Calculated properties

| compound | symmetry | theory | result |
|---|---|---|---|
| Pd1 Sb1 Se1 | P2₁3 | DFT (r2SCAN) | ratio of the second-largest to the largest principal plasma energy 1; total solar absorptance of a smooth, flat surface 47 %; luminous transmittance in daylight (10 nm film) 29 %; −Re(ε)/Im(ε) at a wavelength of 633 nm 0.00; optical reflectivity at a wavelength of 633 nm 47 %; 633 nm reflectivity contrast between light polarizations 0 points |
| Cu3In | P63/mmc | DFT (r2SCAN) | ratio of the second-largest to the largest principal plasma energy 0.93; total solar absorptance of a smooth, flat surface 21 %; luminous transmittance in daylight (10 nm film) 59 %; −Re(ε)/Im(ε) at a wavelength of 633 nm 4.09; optical reflectivity at a wavelength of 633 nm 88 %; 633 nm reflectivity contrast between light polarizations 1 points |
| B2 Co2 N3 Y3 | I4/mmm | DFT (r2SCAN) | ratio of the second-largest to the largest principal plasma energy 1; total solar absorptance of a smooth, flat surface 59 %; luminous transmittance in daylight (200 nm film) 0.00 %; −Re(ε)/Im(ε) at a wavelength of 555 nm 0.00; optical reflectivity at a wavelength of 555 nm 36 %; 555 nm reflectivity contrast between light polarizations 7 points |
| Au7 Si4 Y3 | C2/m | DFT (r2SCAN) | ratio of the second-largest to the largest principal plasma energy 0.83; total solar absorptance of a smooth, flat surface 44 %; luminous transmittance in daylight (10 nm film) 21 %; −Re(ε)/Im(ε) at a wavelength of 633 nm 0.00; optical reflectivity at a wavelength of 633 nm 54 %; 633 nm reflectivity contrast between light polarizations 3 points |